DFT results

| Compound | Space group | Method | Result |
|---|---|---|---|
| Y3Rh2PdIn3 | P-62m | DFT-PBEsol | unit cell volume 186.2 Å³; number of atoms in the cell 9 |
| Ga8In4AsPSb10 | Cm | PET-OMAD-S (machine-learned potential) | unit cell volume 1404 Å³; number of formula units Z 2; volume per atom 29.25 Å³ |
| YFeIn5 | P4/mmm | MACE-MPA-0 (machine-learned potential) | unit cell volume 161.2 Å³; number of atoms in the cell 7; volume per atom 23.03 Å³ |
| InSe | I4/mmm | r²SCAN+rVV10 | unit cell volume (Z = 4) 196.9 Å³ |
| Ta3MoRu4Au4 | Imm2 | DFT-PBEsol | unit cell volume (Z = 2) 381.6 Å³ |
| alpha-TiO | C2/m | DFT (r2SCAN) | unit cell volume (20 atoms) 213.6 Å³ |
| HfSi2O6 | C222 | DFT-PBEsol | unit cell volume 309.6 Å³; number of formula units Z 2; volume per atom 17.20 Å³ |
| CsScZnF6 | P312 | DFT-PBEsol | unit cell volume (Z = 1) 165.8 Å³; volume per atom 18.42 Å³ |
| BaNiAl4 | Pmma | DFT (r2SCAN) | unit cell volume (Z = 2) 249.2 Å³ |
| cubic caesium lead iodide | - | PET-OMAD-S (machine-learned potential) | unit cell volume (5 atoms) 243.3 Å³; volume per atom 48.66 Å³ |
| α-GeTe | R3m | DFT-PBEsol | unit cell volume (hexagonal axes, Z = 3) 157.3 Å³ |
| β-silver(I) telluride | - | DFT-PBEsol | unit cell volume 261.9 Å³; number of formula units Z 4 |
| Ta5W2 | R-3m | r²SCAN+rVV10 | unit cell volume (hexagonal axes, 21 atoms) 360.9 Å³ |
| GaPO4 | P6222 | hybrid DFT (HSE06) | unit cell volume 271.0 Å³; number of atoms in the cell 18 |
| Al5SiTe4 | I4/m | DFT-PBEsol | unit cell volume 453.8 Å³; number of formula units Z 2 |
| Ga8P2As4BiSb | I-42m | DFT-PBEsol | unit cell volume 757.8 Å³; number of formula units Z 2 |